First-principles data

According to r²SCAN+rVV10 with HSE06 band edges, Pmc21 AlGaN2(110) [wurtzite (10-10)] on P63/mmc MoTe2(0001), fit 2 has a valence band step from MoTe2 to AlGaN2 of -1.45 eV and a conduction band step from MoTe2 to AlGaN2 of 1.73 eV. At the r²SCAN, from the Fermi surface level, Ti2ZnN (Cmcm) shows an average plasma frequency of 2.97 eV. At the r2SCAN level, BaCaCu (Cmcm, orthorhombic) shows a modulus of the calcium nuclear quadrupole coupling e²Qq/h of 1.83 MHz, a highest pure quadrupole resonance frequency of calcium of 0.383 MHz, an electric field gradient (EFG) V_zz at copper nuclei of -3.05 ×10²¹ V/m², a Cu quadrupolar asymmetry parameter η_Q of 0.67, a modulus of the copper nuclear quadrupole coupling e²Qq/h of 16.2 MHz and a highest pure quadrupole resonance frequency of copper of 8.69 MHz. According to r²SCAN with HSE06 band edges, In on Ag's site in Ag2ScInO4 (P-3m1) (remark: further charges may be stable) has a (+/2+) thermodynamic transition level above the valence band edge of 1.07 eV, a (+/2+) thermodynamic transition level below the conduction band edge of 1.11 eV, a (0/+) thermodynamic transition level above the valence band edge of 1.45 eV and a (0/+) thermodynamic transition level below the conduction band edge of 0.73 eV. At the HSE06+SOC level, mobile electrons in SrLu2O4 (Pnma, orthorhombic) shows an absolute Seebeck coefficient S(T = 600 K) at doping level N = 1e+18 cm⁻³ of -543 uV/K, an absolute Seebeck coefficient S(T = 600 K) at doping level N = 1e+19 cm⁻³ of -346 uV/K, an absolute Seebeck coefficient S(T = 600 K) at doping level N = 1e+20 cm⁻³ of -163 uV/K and an absolute Seebeck coefficient S(T = 600 K) at doping level N = 1e+21 cm⁻³ of -43 uV/K. According to PBEsol, Li9NSe3 (Pm-3m, cubic) has a density of 2.867 g/cm³, an average nearest-neighbor distance of 2.257 Å, an a-axis lattice constant of 5.662 Å and a mean bond length between the Se site and its 10 nearest neighbours of 2.645 Å. According to r²SCAN+rVV10, Sm6Ni15Sb10 (P63/m, hexagonal) has a G of 34 GPa and a Young's modulus E of 93 GPa. At the HSE06 level, Al on Si's site in chalcopyrite CdSiAs2 (I-42d) shows a (-/0) thermodynamic transition level above the valence band edge of 0.02 eV and a (-/0) thermodynamic transition level below the conduction band edge of 1.41 eV. According to r²SCAN with HSE06 band edges, Ni substituting for vanadium in CaV2O6 (C2/m, monoclinic) (at the chemical potential limit most favorable to the defect) has a defect formation energy at the valence band maximum (q = +2) of 1.49 eV, a defect formation energy at the valence band maximum (q = +1) of 2.21 eV, a defect formation energy at the valence band maximum (q = 0) of 3.77 eV, a defect formation energy at the valence band maximum (q = -1) of 6.59 eV and a defect formation energy at the valence band maximum (q = -2) of 10.24 eV. According to r2SCAN, YbNiH3 (Pm-3m, cubic) has an unscreened Drude plasma energy of 3.90 eV, a lowest plasmon frequency of 1.66 eV, a transparency window width above the plasmon energy of 0.02 eV, an absorptance averaged over the solar spectrum in the opaque limit of 47 %, a visible transmittance T_vis at a film thickness of 10 nm of 52 % and a mean ε2 over 800–2500 nm (interband only, no Drude term) of 21. According to HSE06, Au substituting for Ag in SrAg2Al5 (Immm, orthorhombic) (site fraction 1/8) has an energy of substitution of -1.11 eV. According to r2SCAN, the 189Os Mössbauer spectrum of K4OsO4 (I4/m, tetragonal) has an isomer shift δ at the Os site referred to the iridium-189 source of -1.89 mm/s.